First-principles data

## Li$_4$RuPdGa$_2$ [P$\bar{4}$m2]
DFT-r2SCAN results
mean Bader charge on lithium atoms: 0.84 e
mean Bader charge on ruthenium atoms: -1.37 e
mean Bader charge on palladium atoms: -1.30 e
mean Bader charge on gallium atoms: -0.34 e

## VRh$_5$Zn$_4$ [P4/mmm]
DFT-r2SCAN results
mean Bader charge on vanadium atoms: 1.25 e
mean Bader charge on rhodium atoms: -0.61 e
mean Bader charge on zinc atoms: 0.45 e

## Mg5CrSe6 [C2/m]
DFT-r2SCAN results
mean Bader charge on magnesium atoms: 1.69 e
mean Bader charge on chromium atoms: 1.17 e
mean Bader charge on selenium atoms: -1.60 e

## chalcopyrite lithium indium selenide
r²SCAN+rVV10 results
mean Bader charge on lithium atoms: 0.88 e
mean Bader charge on indium atoms: 1.16 e
mean Bader charge on selenium atoms: -1.02 e

## Cs$_2$GeTe$_3$ [C2/m]
r²SCAN+rVV10 results
mean Bader charge on cesium atoms: 0.78 e
mean Bader charge on germanium atoms: 0.47 e
mean Bader charge on tellurium atoms: -0.68 e

## SrScPt2Al [I-4m2]
DFT-r2SCAN results
mean Bader charge on strontium atoms: 1.39 e
mean Bader charge on scandium atoms: 1.57 e
mean Bader charge on platinum atoms: -2.25 e
mean Bader charge on aluminum atoms: 1.55 e

## Fr$_2$NaAs [P6$_3$/mmc]
r²SCAN+rVV10 results
mean Bader charge on francium atoms: 0.57 e
mean Bader charge on sodium atoms: 0.76 e
mean Bader charge on arsenic atoms: -1.90 e

## LaPdZnSi2 [I-4m2]
DFT-r2SCAN results
mean Bader charge on lanthanum atoms: 1.51 e
mean Bader charge on palladium atoms: -0.83 e
mean Bader charge on zinc atoms: 0.14 e
mean Bader charge on silicon atoms: -0.41 e

## YScPdAu [F$\bar{4}$3m]
DFT-r2SCAN results
mean Bader charge on yttrium atoms: 1.72 e
mean Bader charge on scandium atoms: 1.60 e
mean Bader charge on palladium atoms: -1.54 e
mean Bader charge on gold atoms: -1.78 e

## Sr2InN [Cmcm]
r²SCAN+rVV10 results
mean Bader charge on strontium atoms: 1.34 e
mean Bader charge on indium atoms: -0.73 e
mean Bader charge on nitrogen atoms: -1.94 e

## YPt$_4$Ga [Cmcm]
DFT-r2SCAN results
mean Bader charge on yttrium atoms: 1.87 e
mean Bader charge on platinum atoms: -0.66 e
mean Bader charge on gallium atoms: 0.77 e

## ordered AuIn$_{0.5}$Ga$_{0.5}$ [C2/m]
DFT-r2SCAN results
mean Bader charge on gold atoms: -0.73 e
mean Bader charge on indium atoms: 0.78 e
mean Bader charge on gallium atoms: 0.68 e

## RbAs$_2$F$_7$ [P1]
DFT-r2SCAN results
mean Bader charge on rubidium atoms: 0.93 e
mean Bader charge on arsenic atoms: 2.07 e
mean Bader charge on fluorine atoms: -0.72 e

## Li$_3$Dy$_2$HoSe$_6$ [C2/m]
DFT-r2SCAN results
mean Bader charge on lithium atoms: 0.91 e
mean Bader charge on dysprosium atoms: 1.88 e
mean Bader charge on holmium atoms: 1.89 e
mean Bader charge on selenium atoms: -1.40 e

## Pd$_2$RuTe$_2$ [Ibam]
DFT-r2SCAN results
mean Bader charge on palladium atoms: -0.12 e
mean Bader charge on ruthenium atoms: -0.12 e
mean Bader charge on tellurium atoms: 0.18 e

## YScIr [C2/m]
DFT-r2SCAN results
mean Bader charge on yttrium atoms: 1.56 e
mean Bader charge on scandium atoms: 1.42 e
mean Bader charge on iridium atoms: -2.97 e

## Ba$_3$AlGe$_3$ [Imm2]
DFT-r2SCAN results
mean Bader charge on barium atoms: 1.14 e
mean Bader charge on aluminum atoms: 0.93 e
mean Bader charge on germanium atoms: -1.45 e

## Sc$_6$VO$_{12}$ [R$\bar{3}$]
DFT-r2SCAN results
mean Bader charge on scandium atoms: 2.11 e
mean Bader charge on vanadium atoms: 2.42 e
mean Bader charge on oxygen atoms: -1.26 e

## LaYPd4Ge2 [P-6m2]
DFT-r2SCAN results
mean Bader charge on lanthanum atoms: 1.59 e
mean Bader charge on yttrium atoms: 1.81 e
mean Bader charge on palladium atoms: -0.78 e
mean Bader charge on germanium atoms: -0.13 e

## La$_2$FeZnN [P4/mmm]
DFT-r2SCAN results
mean Bader charge on lanthanum atoms: 1.33 e
mean Bader charge on iron atoms: 0.11 e
mean Bader charge on zinc atoms: -1.12 e
mean Bader charge on nitrogen atoms: -1.65 e

## lanthanum arsenate [I4$_1$/a]
DFT-r2SCAN results
mean Bader charge on lanthanum atoms: 2.30 e
mean Bader charge on arsenic atoms: 2.85 e
mean Bader charge on oxygen atoms: -1.29 e

## BaAu2Te2S6 [P-1]
r²SCAN+rVV10 results
mean Bader charge on barium atoms: 1.53 e
mean Bader charge on gold atoms: 0.15 e
mean Bader charge on tellurium atoms: 1.22 e
mean Bader charge on sulfur atoms: -0.71 e

## Rb$_2$SrU$_2$S$_7$ [I4/mmm]
r²SCAN+rVV10 results
mean Bader charge on rubidium atoms: 0.84 e
mean Bader charge on strontium atoms: 1.66 e
mean Bader charge on uranium atoms: 2.15 e
mean Bader charge on sulfur atoms: -1.09 e

## V$_4$AuInC$_2$ [P$\bar{6}$m2]
DFT-r2SCAN results
mean Bader charge on vanadium atoms: 1.27 e
mean Bader charge on gold atoms: -0.88 e
mean Bader charge on indium atoms: -0.52 e
mean Bader charge on carbon atoms: -1.84 e